Computed values

compound	symmetry	functional	rms displacement along one axis at 0 K (Sr) [Å]	rms displacement along one axis at 0 K (Ca) [Å]	rms displacement along one axis at 0 K (F) [Å]
Sr₂CaF₆	Immm, No. 71	r2SCAN meta-GGA	0.039	0.048	0.062